DFT results

zinc hafnium magnesium oxide glass (Hf/(Zn+Hf+Mg) = 0.25, Mg/(Zn+Hf+Mg) = 0.25) | r²SCAN+rVV10 (remark: a learned potential made the glass) | vibrational entropy at 300 K: 2.56 k_B per atom | zero-point energy: 63.2 meV/atom